Task: estimate the B3LYP result for rhombohedral CoTiO3 (R-3) (remark: of the electrons alone, at long wavelengths).
Answer: refr. index 2.30 and Δn 0.187

Q: What does HSE06, on the structure from r²SCAN+U, of the electrons alone, at long wavelengths give for triclinic Mn6Ti5Ge7O30 (P-1)?
A: The refr. index is 2.010 and the Δn is 0.121.